DFT results

compound & space group & functional & result \\
\hline
YCu3P2 & P-3m1 & r²SCAN & unit cell volume 89.31 Å³; number of atoms in the cell 6 \\
Ti3Si & Pm-3n & PBE & unit cell volume (8 atoms) 124.9 Å³ \\
CsRe2P2 & I4/mmm & PBEsol & unit cell volume (Z = 2) 218.3 Å³ \\
intermetallic TiAg$_2$Al & Fm-3m, cubic & AM05 & unit cell volume 259.6 Å³; number of formula units Z 4 \\
LiEuErS$_3$ (lithium europium erbium sulfide) & C2/m, monoclinic & r²SCAN & unit cell volume (24 atoms) 515.5 Å³; volume per atom 21.48 Å³ \\
Cl$_4$H$_2$Si$_2$ & P2$_1$/c, monoclinic & LDA & unit cell volume 327.1 Å³; number of formula units Z 2 \\
CmPd$_3$ & Pm-3m, cubic & r²SCAN & unit cell volume (4 atoms) 70.85 Å³ \\
AsCs$_5$CuSb & R3m, rhombohedral & HSE06 & unit cell volume (hexagonal axes) 1023 Å³; number of atoms in the cell 24 \\
lithium hexafluorostannate & P-31m, trigonal & r²SCAN & unit cell volume (9 atoms) 95.64 Å³ \\
GdZrCo$_4$B$_4$ (gadolinium zirconium cobalt boride) & P4/mmm, tetragonal & r²SCAN & unit cell volume (Z = 1) 111.2 Å³ \\
PtS$_2$SnTe$_2$ & P-1, triclinic & LDA & unit cell volume 279.5 Å³; number of formula units Z 2 \\
Cd$_2$SrBr$_6$ (cadmium strontium bromide) & P-62m, hexagonal & PBEsol & unit cell volume 239.4 Å³; number of atoms in the cell 9; volume per atom 26.60 Å³ \\
AgAsNi$_2$O$_6$ & R3, rhombohedral & r²SCAN+U & unit cell volume (hexagonal axes) 310.2 Å³; number of atoms in the cell 30 \\
Ge$_2$SbScTe$_5$ & P3m1, trigonal & LDA & unit cell volume (9 atoms) 250.4 Å³ \\
Cd$_3$Se$_2$Te & Imm2, orthorhombic & LDA & unit cell volume 347.1 Å³; number of atoms in the cell 12; volume per atom 28.93 Å³ \\
B2 NiZn & - & HISS & unit cell volume (Z = 1) 23.26 Å³ \\
alpha-PbO2-type zinc(II) fluoride & - & r²SCAN & unit cell volume (Z = 4) 136.0 Å³ \\
intermetallic Mo$_2$Sn$_3$Pb & Fmm2, orthorhombic & HSEsol & unit cell volume 489.5 Å³; number of formula units Z 4; volume per atom 20.40 Å³ \\
V4AgAuS8 & Cm & r²SCAN & unit cell volume (28 atoms) 535.3 Å³; volume per atom 19.12 Å³ \\
Hf3Cu4Sn2 & P-62m & r²SCAN & unit cell volume (Z = 1) 155.2 Å³ \\
C$_4$GeNb$_2$Ti & P3m1, trigonal & PBEsol & unit cell volume 105.1 Å³; number of formula units Z 1; volume per atom 13.14 Å³ \\
C15 LuRh$_2$ & Fd-3m, cubic & rVV10 & unit cell volume (24 atoms) 426.2 Å³ \\
Ba$_2$TiRuO$_6$ (barium titanium ruthenium oxide) & P4/mmm, tetragonal & PBEsol & unit cell volume 124.6 Å³; number of atoms in the cell 10 \\
Ge$_6$S$_2$Se$_3$Te & P1, triclinic & PBEsol & unit cell volume 262.6 Å³; number of formula units Z 1 \\